Computed values

* HfCuSi (Pnma): GGA-PBEsol volume of the unit cell (Z = 4) 177.2 Å³, volume per atom 14.77 Å³
* chalcopyrite CuAlS2 (I-42d): GGA-PBEsol volume of the unit cell (Z = 4) 289.2 Å³
* Cs2K2NaLi3Te4 (Fmm2): r²SCAN volume of the unit cell (48 atoms) 1671 Å³
* CaO2 (I4/mmm): r2SCAN+rVV10 volume of the unit cell 70.68 Å³, number of atoms in the cell 6
* Ga2STe2 (R-3m): rev-vdW-DF2 volume of the unit cell (hexagonal axes) 368.4 Å³, number of formula units Z 3
* Co3RuNi2Ga6 (I4mm): GGA-PBEsol volume of the unit cell (Z = 2) 286.9 Å³
* arsenopyrite-type OsAsS: HSE volume of the unit cell 193.4 Å³, number of formula units Z 4
* W2O5 (C2/c): r²SCAN volume of the unit cell 326.8 Å³, number of atoms in the cell 28, volume per atom 11.67 Å³
* Li2Pt2ZnGe2 (Pmm2): r²SCAN volume of the unit cell 106.2 Å³, number of atoms in the cell 7
* SnMoSe3Te (P3m1): rev-vdW-DF2 volume of the unit cell (6 atoms) 147.4 Å³
* Sr2HfRuO6 (P4/mmm): GGA-PBEsol (remark: doubtful) volume of the unit cell 128.6 Å³, number of atoms in the cell 10
* Ba2NpS6 (P42/nmc): r2SCAN+rVV10 volume of the unit cell (18 atoms) 463.5 Å³, volume per atom 25.75 Å³
* GaAlAs2 (P3m1): revPBE volume of the unit cell (4 atoms) 96.87 Å³
* Ti3C2P (P63/mmc): HSE12s volume of the unit cell 137.8 Å³, number of formula units Z 2
* CdCr2Se4 spinel: MACE-MPA-0 (machine-learned potential) volume of the unit cell (Z = 8) 1297 Å³, volume per atom 23.16 Å³
* Zr4Co4BiSb3 (P-43m): GGA-PBE volume of the unit cell (12 atoms) 230.1 Å³
* AgCrS2 (R3m): r²SCAN volume of the unit cell (hexagonal axes, Z = 3) 219.4 Å³, volume per atom 18.28 Å³
* Ti4C3N (Pm-3m): GGA-PBE volume of the unit cell (Z = 1) 80.10 Å³, volume per atom 10.01 Å³
* YAG (Y3Al5O12) (Ia-3d): PBEsol, at 300 K with vibrations, on the crystal relaxed again in that volume of the unit cell (Z = 8) 1744 Å³
* Cs6K3MnSb4 (P63/mmc): GGA-PBE volume of the unit cell 1267 Å³, number of formula units Z 2
* ordered Mg2Sn0.25Si0.75O4 (Pm): r²SCAN volume of the unit cell (28 atoms) 298.7 Å³
* Ti2Te3S (P-3m1): r2SCAN+rVV10 volume of the unit cell 306.7 Å³, number of formula units Z 2
* Sn3CSi (R3m): vdW-DF-cx volume of the unit cell (hexagonal axes) 707.1 Å³, number of formula units Z 6, volume per atom 23.57 Å³
* TaNi (P4/nmm): PET-MAD-S 1.6 (machine-learned potential) volume of the unit cell (Z = 2) 57.06 Å³
* TaPt4Se10 (C2/m): rev-vdW-DF2 volume of the unit cell 651.4 Å³, number of formula units Z 2
* wolframite-type ScTaO4 (P2/c): GGA-PBEsol volume of the unit cell (Z = 2) 138.6 Å³
* HgPdSeO6 (P-31c): r2SCAN+rVV10 volume of the unit cell 213.3 Å³, number of formula units Z 2, volume per atom 11.85 Å³
* Na2In2SiS6 (Cc): GGA-PBE volume of the unit cell (Z = 4) 1152 Å³
* BaSrZnAsSb (Pm): r²SCAN volume of the unit cell (10 atoms) 332.9 Å³
* Sc4PAsBiSb (Imma): PET-OMat-S (machine-learned potential) volume of the unit cell (Z = 4) 734.3 Å³
* La2MgTiO6 (P21/m): GGA-PBEsol volume of the unit cell (Z = 2) 242.2 Å³
* NbW3(PO4)6 (P1): r2SCAN+U volume of the unit cell 480.1 Å³, number of atoms in the cell 34, volume per atom 14.12 Å³